{"formula": "Y6As3P2S", "sg": "No. 12", "xc": "r²SCAN", "mean net atomic charge of Y from Bader analysis [e]": 1.83, "mean net atomic charge of As from Bader analysis [e]": -1.86, "mean net atomic charge of P from Bader analysis [e]": -1.94, "mean net atomic charge of S from Bader analysis [e]": -1.54}
{"formula": "Ca2Sb", "sg": "No. 139", "case": "Sb-site Te, at the defect's most favorable μ limit", "xc": "r2SCAN+rVV10 with HSE06 band edges", "remark": "further charges may be stable", "defect formation energy E^f for a mid-gap Fermi level [eV]": 0.11}